Calculated properties

When CaAuAs (space group P63mc) is calculated with r2SCAN meta-GGA (remark: doubtful), the cell volume (6 atoms) is 134.2 Å³ and the volume per atom is 22.37 Å³.
When rhombohedral TiSiC2 (space group R3m, No. 160) is calculated with AM05, the volume of the unit cell (hexagonal axes) is 138.9 Å³ and the number of formula units Z is 3.
When orthorhombic InAl3AsP3 (space group Pmm2, No. 25) is calculated with DFT (PBEsol), the cell volume is 177.5 Å³ and the number of atoms in the cell is 8.
We ran DFT (PBEsol) on hexagonal Mn6ZnGe (space group P-6m2, No. 187) and found that its volume of the unit cell is 89.73 Å³ and its number of formula units Z is 1.
We ran DFT (PBEsol) on monoclinic K2CuF2Br2 (space group C2/m, No. 12) and found that its unit cell volume (Z = 2) is 308.6 Å³ and its volume per atom is 22.05 Å³.
When rhombohedral ZnScS2 (space group R-3m, No. 166) is calculated with r2SCAN meta-GGA, the unit cell volume (hexagonal axes, 12 atoms) is 210.4 Å³ and the volume per atom is 17.53 Å³.
We ran DFT (PBEsol) on cubic CaMg7Ge4 (space group P-43m, No. 215) and found that its volume of the conventional unit cell is 269.6 Å³, its number of atoms in the cell is 12 and its volume per atom is 22.46 Å³.
When monoclinic Cd4Zn2SeS3Te2 (space group Cm, No. 8) is calculated with Stillinger-Weber (force field), the unit cell volume (24 atoms) is 627.9 Å³ and the volume per atom is 26.16 Å³.
When rhombohedral Pb3HgTe4 (space group R-3m, No. 166) is calculated with DFT (PBE), the unit cell volume (hexagonal axes) is 810.3 Å³ and the number of formula units Z is 3.
When NaAg3Li2Sb2 (space group P3m1) is calculated with r2SCAN meta-GGA, the unit cell volume (Z = 1) is 168.8 Å³.
We ran PET-OMAD-S (machine-learned potential) on tetragonal CaSrSb (space group I4/mmm, No. 139) and found that its unit-cell volume (Z = 4) is 399.2 Å³.
We ran DFT (PBEsol) on trigonal Cd5ZnS2Te4 (space group P3m1, No. 156) and found that its unit-cell volume (12 atoms) is 357.2 Å³.